Calculated properties

Cs₂AgI [Cmcm] / r2SCAN+rVV10 / number of electrons in occupied 5p states per Cs atom 6.0 / cesium 5p band centre (filled states only, Fermi level at zero) -10.43 eV / number of electrons in occupied 4d states per Ag atom 10 / silver 4d band centre (filled states only, Fermi level at zero) -4.36 eV / number of electrons in occupied 5p states per I atom 5.7 / iodine 5p band centre (filled states only, Fermi level at zero) -3.96 eV
AlMoO₄ [Cmmm] / r2SCAN+U / shear modulus 130 GPa / Young's modulus 331 GPa
EuCo4P3 [P4/mmm] / PBEsol+SOC / magnetization M 0.85 μB per atom
InPO₄ [P2₁/c] / HSE06 / calculated bandgap 4.76 eV [measured: InPO4 (orthorhombic, Cmcm): band gap 4.5 eV]
O1-NiO2 [P-3m1], Cl on O's site, in equilibrium with the phases into which the crystal would decompose / r2SCAN+rVV10 with HSE06 band edges / E_form at the VBM (q = +1) 0.83 eV / E_form at the VBM (q = 0) 2.50 eV / E_form at the VBM (q = -1) 4.61 eV
half-Heusler TaPtGa / PBEsol / VRH shear modulus G 75.62 GPa / E_Hill 200.9 GPa / single-crystal elastic constant C11 262.2 GPa / single-crystal elastic constant C12 161.4 GPa / single-crystal elastic constant C44 99.26 GPa
Al₂In₂P₂AsSb [P1] / LAK (remark: doubtful: it includes the strain energy of another functional's geometry) / E_f -0.46 eV/atom
Bi₂Ti₂O₇ [Cc] / r2SCANh / calculated bandgap 3.71 eV [measured: Bi2Ti2O7 (pyrochlore, Fd-3m): band gap 2.8 eV (approximate)]
NiTi₂Te₄ [C2/m] / r2SCAN / unscreened plasma frequency 1.71 eV / RMS Fermi velocity 2.41 ×10⁵ m/s / product of electrical resistivity ρ and carrier mean free path λ 45.0 ×10⁻¹⁶ Ω m² / lowest plasma frequency ωp 1.56 eV / maximum plasma frequency 1.85 eV / ρλ product along the best axis 37.6 ×10⁻¹⁶ Ω m²
K₃AgSe₂ [R3̄c] / r2SCAN+rVV10 / energy above hull (E_hull) 7 meV/atom / E_coh 2.93 eV/atom / D_calc 3.09 g/cm³
Fe₂Ni₉Al [P4/mmm] / r2SCAN / distance between the nearest iron and nickel atoms 2.47 angstrom / first-neighbor distance r(Ni–Ni) 2.47 angstrom / distance between the nearest nickel and aluminum atoms 2.49 angstrom
Sc₄CSeS₂ [Cmme] / PBEsol / cell volume per atom 16.7 Å^3/atom
Al3Ru on amorphous HfSiO4 / r2SCAN with HSE06 band edges (remark: a learned potential made the glass; doubtful) / hole barrier height 4.827 eV
K₂CdFeCl₆ [P1̄] / HSE06 / calculated bandgap 3.40 eV
La₅CoSi₂ [Pbam] / r2SCAN / distance between the nearest lanthanum and cobalt atoms 2.54 angstrom / distance between the nearest lanthanum and silicon atoms 3.16 angstrom
LaRhPtAl2 [P4/nmm] / r2SCAN / principal EFG component Vzz at the La site 1.59 ×10²¹ V/m² / electric field gradient asymmetry η at the lanthanum nucleus 0.00 / absolute value of the nuclear quadrupole coupling constant of lanthanum 7.90 MHz / highest ν_NQR(La) 1.69 MHz / principal EFG component Vzz at the Rh site 11.5 ×10²¹ V/m² / electric field gradient asymmetry η at the rhodium nucleus 0.00
CsSeO₃F [P2₁/c] / HSE06 / calculated bandgap 5.81 eV
BaCoRhAs₂ [I4̄m2] / r2SCAN / mean combined spin moment of each Co atom and the polarization it induces 1.46 μB
MgCu2-type EuAl₂ / r2SCAN / incompressibility 61 GPa
Hf₃CN₂ [P3̄m1] / r2SCAN / unscreened plasma frequency 7.48 eV / RMS Fermi velocity 9.94 ×10⁵ m/s / product of electrical resistivity ρ and carrier mean free path λ 8.98 ×10⁻¹⁶ Ω m² / lowest plasma frequency ωp 7.32 eV / maximum plasma frequency 7.57 eV / ρλ product along the best axis 8.83 ×10⁻¹⁶ Ω m²
ZrTaO₄ [P2₁/c] / r2SCAN / principal EFG component Vzz at the Zr site 7.12 ×10²¹ V/m² / electric field gradient asymmetry η at the zirconium nucleus 0.40 / absolute value of the nuclear quadrupole coupling constant of zirconium 30.3 MHz / highest ν_NQR(Zr) 8.83 MHz / principal EFG component Vzz at the Ta site -7.86 ×10²¹ V/m² / electric field gradient asymmetry η at the tantalum nucleus 1
LaY2Ga6 [P6/mmm] / r2SCAN / cell volume per atom 21.9 Å^3/atom
VRh₅Ir₆ [Immm] / r2SCAN / cell volume per atom 13.9 Å^3/atom
CuPTe₃ [P4₂/mnm], -0.75% (001) biaxial strain / PBEsol / D(E) averaged from about 0.4 eV below to about 0.4 eV above EF 0.478 states/eV per atom
RuAsPo [P2₁/c] / r2SCAN / absolute value of the nuclear quadrupole coupling constant of arsenic 140 MHz / highest ν_NQR(As) 78.2 MHz / principal EFG component Vzz at the Po site 26.7 ×10²¹ V/m² / electric field gradient asymmetry η at the polonium nucleus 0.36
KCu₅V₃O₁₃ [P1̄] / r2SCAN / electron density-of-states effective mass 4.6 m_0 / effective density of states at the conduction band edge at 300 K 2.4e+20 per cm³ / CB1–CB2 separation within the CBM spin channel 0.02 eV / effective mass of holes 33 m_0 / density of states effective mass of holes 14 m_0 / effective density of states in the valence band at 300 K 1.4e+21 per cm³
CsCeScS5 [Cmcm] / HSE06 / calculated lowest direct bandgap 1.86 eV / calculated electronic band gap Eg with SOC included 1.57 eV / calculated lowest direct bandgap including spin-orbit interaction 1.75 eV
(112̄0)-oriented Ni₂AuInSb surface [P3m1], 8.5 Å thick / HSE06 (remark: doubtful: it includes the strain energy of another functional's geometry) / surface formation energy 1.03 J m-2
ZnSc₄N₃ [P6₃/mmc] / r2SCAN, harmonic / maximum phonon wavenumber at the r2SCAN level 606 cm-1 / lowest cell-doubling phonon frequency (r2SCAN, negative if imaginary) 22 cm-1 / high-to-low edge ratio of the lowest-lying vibrational band gap at the r2SCAN level (1 if no gap opens) 1 / harmonic ρc_v(298 K) from r2SCAN 2.45 MJ/(m³·K)
Ti₃Co/amorphous HfO₂ interface / r2SCAN with HSE06 band edges (remark: a learned potential made the glass; doubtful) / hole barrier height 4.334 eV
1T-VTe₂ [P3̄m1], +1% [0001] uniaxial strain, lateral dimensions fixed / PBEsol+DMFT / largest persistent d-electron local moment in the paramagnet 0.953 μB / instantaneous d-shell moment (maximum over sites) 2.124 μB / quasiparticle mass enhancement factor m*/mb 1.908
monoclinic Ag₂CO₃, -1.5% (010) biaxial strain / vdW-DF3-opt1 / calculated lowest direct bandgap 1.140 eV